Simulation summary

In3PAs2 [Cm] by MS0 (remark: doubtful: it includes the strain energy of another functional's geometry) → energy relative to the Pm order with 44% unlike pairs 1.384 meV/atom